Y5PtAu4 [P4/mmm, tetragonal] by r²SCAN => energy above hull 52 meV/atom, cohesive energy 4.98 eV/atom, states at Fermi level 0.54 per eV per atom, unenhanced Sommerfeld coefficient 12.7 mJ/(mol K²), density 10.46 g/cm³, formation energy with spin-orbit coupling -1.004 eV/atom
Ruddlesden-Popper SrLa2Al2O7 by r²SCAN => isochoric heat capacity (50 K) 32 J/(mol K), isochoric heat capacity (100 K) 95 J/(mol K), isochoric heat capacity (200 K) 186 J/(mol K), isochoric heat capacity (298 K) 233 J/(mol K), isochoric heat capacity (600 K) 278 J/(mol K), isochoric heat capacity (1000 K) 292 J/(mol K)